Computed values

Calculations on Cs5AgAs2 in R-3m with PBEsol yield a unit cell volume (hexagonal axes, 24 atoms) of 930.8 Å³.

Calculations on monoclinic silver gallium ditelluride in C2 with optB88-vdW yield a unit cell volume (Z = 2) of 259.2 Å³ and a volume per atom of 32.39 Å³.

Calculations on C8H20NiO4P2S4 in P21/c with r2SCAN+rVV10 yield a volume of the conventional unit cell (78 atoms) of 835.4 Å³.

Calculations on Co2NbSi in I4/mmm with r2SCAN yield a unit cell volume (16 atoms) of 202.7 Å³.

With HSE06, we obtain for BaCeN2 in P63/mmc a volume of the unit cell of 144.4 Å³, a number of atoms in the cell of 8 and a volume per atom of 18.05 Å³.

Calculations on rhombohedral Ga5N4As in R3m with PET-MAD-S 1.6 (machine-learned potential) yield a volume of the conventional unit cell (hexagonal axes, Z = 3) of 395.0 Å³.

With r2SCAN+U, we obtain for Sr2CrTiO6 in Fm-3m a conventional cell volume (40 atoms) of 462.0 Å³.

With HSE06, we obtain for half-Heusler zirconium nickel stannide in F-43m a unit cell volume of 226.4 Å³ and a number of formula units Z of 4.